{"compound": "orthorhombic TiWO₄", "space_group": "Cmmm", "method": "GGA-PBE", "longest W–X distance (X = first-shell neighbor) [Å]": 2.030}